According to GFN1-xTB (tight binding), Bi4STe2Se3 (space group #8) has a conventional cell volume of 527.9 Å³ and a number of formula units Z of 2.
According to HSE, Na6Si3OS8 (space group #14) has a unit cell volume of 1615 Å³ and a number of atoms in the cell of 72.
At the HSE level, gallium monoxide (space group #58) shows a volume of the conventional unit cell of 124.6 Å³ and a number of atoms in the cell of 8.
At the r²SCANh level, W3O8I2 (space group C2/c) shows a conventional cell volume (52 atoms) of 958.4 Å³.
At the HSE06+D3 level, Al2Ca3Si3O12 garnet shows a unit cell volume of 1622 Å³ and a number of atoms in the cell of 160.
According to PET-OMat-S (machine-learned potential), CsGa7 (space group R-3m) has a unit cell volume (hexagonal axes) of 1152 Å³ and a number of atoms in the cell of 48.
At the r²SCAN level, diruthenium phosphide (space group #225) shows a volume of the unit cell of 168.3 Å³, a number of atoms in the cell of 12 and a volume per atom of 14.02 Å³.
At the r²SCAN+D3(BJ) level, Ga4Te2SeS (space group #156) shows a unit cell volume of 212.3 Å³ and a number of formula units Z of 1.
According to SevenNet-l3i5 (machine-learned potential), MnNi6 (space group C2/m) has a cell volume V (14 atoms) of 151.6 Å³.
According to r²SCAN+rVV10, monoclinic lithium metatitanate has a unit cell volume (48 atoms) of 417.6 Å³.
At the rev-vdW-DF2 level, SnBr2I2 (space group C2/c) shows a volume of the unit cell of 804.8 Å³ and a number of formula units Z of 4.
According to r²SCAN+rVV10, KPF6 (space group P4/nmm) has a volume of the conventional unit cell (Z = 2) of 227.0 Å³.